Zn2Pd3La [No. 191]
functional: r²SCAN
width of hyperbolic range: 0.00 eV
mean interband ε2 from 800 to 2500 nm: 37

Nb6Mo5Zn [Immm]
functional: r²SCAN
width of hyperbolic range: 0.00 eV
mean interband ε2 from 800 to 2500 nm: 64

Sr3Au2Al4 [C2/m]
functional: r²SCAN
width of hyperbolic range: 0.00 eV
mean interband ε2 from 800 to 2500 nm: 32

ZnV5 [No. 12]
functional: r²SCAN
width of hyperbolic range: 0.00 eV
mean interband ε2 from 800 to 2500 nm: 57

ZnZr4Si [No. 124]
functional: r²SCAN
width of hyperbolic range: 0.00 eV
mean interband ε2 from 800 to 2500 nm: 39

Al2Ag2Ca [No. 139]
functional: r²SCAN
width of hyperbolic range: 0.00 eV
mean interband ε2 from 800 to 2500 nm: 25

NiFe [No. 187]
functional: r²SCAN
width of hyperbolic range: 0.00 eV
mean interband ε2 from 800 to 2500 nm: 34

Sn2Ni9Ta [No. 123]
functional: r²SCAN
width of hyperbolic range: 0.00 eV
mean interband ε2 from 800 to 2500 nm: 57

Al5Pt3Si [No. 15]
functional: r²SCAN
width of hyperbolic range: 0.00 eV
mean interband ε2 from 800 to 2500 nm: 34